Calculated properties

We ran r2SCAN on orthorhombic CdAsP (I2₁2₁2₁) and found that its Γ-point frequency of the computational cell's topmost phonon branch is 364.2 cm-1 and its mixing energy relative to CdAs₂ and CdP₂ in the I4122 structure is 22.39 meV/atom.